DFT results

* orthorhombic LiCa5Ag5Sn (space group Imm2): PBEsol formation enthalpy -0.32 eV per atom
* tetragonal TiCoIr6 (space group P4/mmm): r2SCAN total DOS at the Fermi energy calculated with SOC 0.75 per eV per atom, atomization energy per atom with SOC 6.30 eV per atom
* melt-quenched amorphous Si0.17Te0.149Se0.681: a learned potential dens. 3.910 g/cm^3, atomic density 30.345 atoms/nm³, mean coordination number ⟨r⟩ 2.356
* monoclinic SrZnCmRuO6 (space group Pc): r2SCAN n-type DOS effective mass 4.6 m0, effective DOS N_c (T = 300 K) 2.4e+20 cm^-3, energy distance to the next-lowest conduction band with the same spin orientation 0.00 eV, m_h 9.4 m0, density-of-states mass m_d* for holes 12 m0, effective DOS N_v (T = 300 K) 1.1e+21 cm^-3
* monoclinic KAgMnCl4 (space group P21/m): r2SCAN+U+rVV10 splitting between the top valence band and the next same-spin band 0.16 eV
* orthorhombic Cu3NbSe2S2 (space group Cmm2), Mg dopant on a Cu site (Mg_Cu), Wyckoff site 4c, atomic coordinates 0.25, 0.25, 0.48: r2SCAN with HSE06 band edges (remark: further charges may be stable) 0–0 transition energy for hole capture starting from charge state 0 1.61 eV
* tetragonal Zr3TiO8 (space group I-42m), Zr self-interstitial (Zr_i), in the growth regime where the defect forms most readily: r2SCAN with HSE06 band edges (remark: further charges may be stable) E_form (E_F at midgap) -0.43 eV
* tetragonal lithium orthovanadate (Li3VO4) (space group I-42m): r2SCAN length of lattice vector a 4.416 Å, unit cell dimension c 8.606 Å, crystallographic density D_x 2.687 g/cm^3, mean nearest-neighbor separation 1.808 Å
* trigonal Sc6O5N (space group P-3m1): r2SCAN bulk elastic modulus 193 GPa
* monoclinic MnV4O10 (space group C2): r2SCANh total magnetic moment per atom 0.47 μ_B/atom
* MnP-type RhSb: r2SCAN bulk elastic modulus 147 GPa
* tetragonal Zr4RhPd (space group P4/mmm): r2SCAN ε′(633 nm) -3.1, imaginary dielectric function ε_2(633 nm) 31